## monoclinic Mg3VO4 (P2/c, No. 13), under biaxial strain of -3.6% in the (100) plane
GGA-PBEsol results
lowest q = 0 optical phonon frequency ν_opt (minus sign if imaginary): 121.7 cm^-1